{"formula": "PtNi₄La₂Sb₃", "sg": "P4̄m2, #115", "xc": "r²SCAN", "mean Bader charge (La) [e]": 1.58, "mean Bader charge (Ni) [e]": -0.30, "mean Bader charge (Pt) [e]": -0.94, "mean Bader charge (Sb) [e]": -0.34}
{"formula": "film of cubic IrAs₃(110) on orthorhombic SnS(100)", "xc": "r2SCAN+rVV10", "work of separation [J/m²]": 0.95, "shortest distance across [Å]": 2.38, "interface dipole [eV]": 0.47}
{"formula": "apatite-type V₃Sr₅O₁₂Br", "case": "for T = 300 K", "xc": "r²SCAN", "frequency below which heat is carried (90%) [cm-1]": 175}
{"formula": "AuRbI₃", "sg": "C2/m, #12", "xc": "r2SCAN+rVV10", "electron effective mass [m_e]": 0.24}
{"formula": "amorphous Si0.8Ti0.2O2 on monolayer MoSe2", "xc": "r2SCAN with hybrid band edges", "remark": "a learned potential made the glass; this method failed its lab check", "hole barrier [eV]": 4.698}
{"formula": "BiMgAu", "sg": "F4̄3m, #216", "case": "external pressure of 3 GPa", "xc": "TASK", "computed band gap [eV]": 0.0}
{"formula": "Al₁₆Pt₃Sc₄", "sg": "P4/mmm, #123", "xc": "r²SCAN", "bulk modulus [GPa]": 109}
{"formula": "InSrAs", "sg": "Pnma, #62", "case": "hole carriers", "xc": "r2SCAN + SOC", "remark": "The undoped crystal's own electrons and holes change the coefficient by 10 μV/K or more up to 10²⁰ per cm³ at 300 K, up to 10²⁰ at 600 K and up to 10²⁰ at 900 K, and the second set's often at heavier doping and lower temperature too. Those values, of which some even have their sign reversed, hang on the overlap, and on giving electrons and holes the same relaxation time. r2SCAN can close a real gap. HSE06 gives these bands no gap", "Seebeck coefficient at 600 K (doping 1e+18 per cm³) [μV/K]": -7, "Seebeck coefficient at 600 K (doping 1e+19 per cm³) [μV/K]": -6, "Seebeck coefficient at 600 K (doping 1e+20 per cm³) [μV/K]": 4, "Seebeck coefficient at 600 K (doping 1e+21 per cm³) [μV/K]": 26}
{"formula": "SiH", "sg": "P3̄m1, #164", "case": "for T = 300 K", "xc": "r2SCAN+rVV10", "lattice thermal conductivity (a) [W/(m K)]": 18, "lattice thermal conductivity (b) [W/(m K)]": 18}
{"formula": "Cu2MoO5", "sg": "C2/m", "case": "at 300 K", "xc": "r²SCAN", "frequency below which heat is carried in 100 nm grains (50%) [cm-1]": 50, "frequency below which heat is carried in 100 nm grains (90%) [cm-1]": 252}
{"formula": "Zn4Al3", "sg": "C2/m", "xc": "r²SCAN", "formation energy [eV/atom]": 0.1}
{"formula": "Al₂BaGeSi", "sg": "P3m1, #156", "xc": "r²SCAN", "resistivity times mean free path along worst axis [×10⁻¹⁶ Ω m²]": 302}